DFT results

With SCAN, we obtain for cubic Sc3FeN in #221 a cell volume of 83.72 Å³, a number of formula units Z of 1 and a volume per atom of 16.74 Å³.
With r2SCAN, we obtain for CrV4Se8 in F-43m a cell volume of 1100 Å³, a number of formula units Z of 4 and a volume per atom of 21.16 Å³.
With r2SCAN, we obtain for tetragonal In5Ti2Zr in #139 a cell volume (16 atoms) of 329.4 Å³.
Calculations on monoclinic Ag3P11 in #8 with PET-OMat-S (machine-learned potential) yield a cell volume (28 atoms) of 582.7 Å³.